According to rVV10, Al incorporated on the Si sublattice (AlSi) in rhombohedral SiBiSe3 in R-3 (sublattice concentration 1/6) has a substitution energy of -0.2 eV.
At the BEEF-vdW level, Al substituting for Sn in L12 Ni3Sn in Pm-3m (1 in 8) shows a substitution energy of -0.8 eV.
According to HSE06, Al incorporated on the Co sublattice (AlCo) in orthorhombic HfCoSi in Pnma (sublattice concentration 1/8) has a substitution energy of 0.3 eV.
At the PBEsol level, Sc substituting for Hf in Hf2Ni3Cu4 in C2/m (1 in 8) shows a substitution energy of 0.0 eV.
At the HSE06 level, Sn incorporated on the In sublattice (SnIn) in tetragonal Nb3In in P4/mmm (sublattice concentration 1/8) shows a substitution energy of -0.3 eV.
At the HSE06 level, Cd incorporated on the Zn sublattice (CdZn) in cubic BeZn3S4 in P-43m (sublattice concentration 1/12) (remark: doubtful: it includes the strain energy of another functional's geometry) shows a substitution energy of 0.6 eV.
According to r2SCAN, Ta incorporated on the Ag sublattice (TaAg) (site 1 of 2) in orthorhombic Ag3PS4 in Pmn2_1 (sublattice concentration 1/12) has a substitution energy of 0.5 eV.
At the r2SCAN level, Cl substituting for S in MgCdSTe in I212121 (1 in 8) shows a substitution energy of 0.8 eV.